First-principles data

r²SCAN predicts that β-silver bismuth selenide has a ΔHf of -0.32 eV atom⁻¹. When AgBiSe2 (P-3m1) is measured, the formation enthalpy is -94.1 kJ/mol (298 K, EMF).

r²SCAN gives Zn2SiSe4 [I-42m] (remark: signs depend on the cell's orientation) an electro-optical coefficient r41 of -3.32 pm/V and an electro-optical coefficient r63 of -2.84 pm/V.

r2SCAN+rVV10 predicts that Y8AsP3Te4 [R-3m] has an Y 4d partial density of states at the Fermi level per eV per Y atom of 0.65, an As 4s partial density of states at the Fermi level per eV per As atom of 0.004, an As 4p partial density of states at the Fermi level per eV per As atom of 0.077, a P 3p partial density of states at the Fermi level per eV per P atom of 0.065, a Te 5s partial density of states at the Fermi level per eV per Te atom of 0.005 and a Te 5p partial density of states at the Fermi level per eV per Te atom of 0.091.

r2SCAN+rVV10 gives ordered Hg0.2Cd0.8S [R3m] (at 300 K) a frequency below which phonons contribute 50% of κL of 52 cm^-1 and a frequency below which phonons contribute 90% of κL of 117 cm^-1.

r2SCAN+rVV10 with HSE06 band edges predicts that interstitial H (H_i) in barium hexaselenohypodiphosphate (Ba2P2Se6) [P21/c] (in the growth that favours it most) (remark: further charges may be stable) has a ΔEf(q = +1) with the Fermi energy at the VBM of 0.29 eV, a ΔEf(q = 0) with the Fermi energy at the VBM of 2.31 eV and a ΔEf(q = -1) with the Fermi energy at the VBM of 3.48 eV.

r²SCAN gives Y3RuO7 [C2221] an average self-force constant of Y of 212 N/m, an average self-force constant of Ru of 541 N/m and an average self-force constant of O of 189 N/m.

r²SCAN gives CuAuZn [I4mm] a closest Cu–Zn contact distance of 2.54 Å and a closest Cu–Au contact distance of 2.70 Å.

r²SCAN predicts that PtAg [P-6m2] has a ⟨V_Bader⟩(Pt) of 17.4 Å^3 and a ⟨V_Bader⟩(Ag) of 14.7 Å^3.

r²SCAN gives a (010)-oriented surface of double perovskite Ca2NiWO6 (11.0 Å film) a magnetic moment per atom of 0.20 μ_B/atom.

r2SCAN+U gives FeTa3(PO4)6 [R3] a K0 of 68 GPa.

HSE06 gives Cs2LiTiF6 [C2/m] a largest magnitude of the magnetisation integrated over one Ti-centred atomic sphere of 0.71 μB.

r²SCAN predicts that Sc2SnO [P3121] has a ΔHf of -1.95 eV atom⁻¹.